DFT results

Formula & Symmetry & Theory & Result \\
\hline
hexagonal Mg$_{6}$AgIn$_{2}$ & P$\bar{6}$2m & DFT-r2SCAN & plasma energy ħω_p 5.32 eV; v$_{F}$,rms 8.17 ×10⁵ m/s; ρλ 15.4 ×10⁻¹⁶ Ω m²; minimum plasma energy ħω_p 4.75 eV; ħω_p (max) 6.30 eV; ρλ product along the best axis 12.2 ×10⁻¹⁶ Ω m² \\
monoclinic Ag$_{3}$PuF$_{8}$ & C2/m & DFT-r2SCAN & calculated band gap 0.00 eV \\
orthorhombic Ba$_{3}$Pt$_{4}$Bi$_{4}$ & Immm & r2SCAN+rVV10 & formation energy per atom -0.75 eV atom⁻¹ \\
monoclinic Ba$_{2}$CeSbO$_{6}$ & C2/m & r2SCAN+U & spin splitting between the valence band edges 3.11 eV; absolute difference between majority- and minority-spin CBM energies 0.03 eV \\